| crystal | space group | case | method | trap level E<sub>t</sub> − E<sub>v</sub> (0/−) [eV] | trap depth E<sub>c</sub> − E<sub>t</sub> (0/−) [eV] |
|---|---|---|---|---|---|
| Ca<sub>2</sub>MgWO<sub>6</sub> | P2<sub>1</sub>/c, #14 | magnesium-on-calcium antisite (MgCa) | DD-RSH-CAM | 5.68 | 0.48 |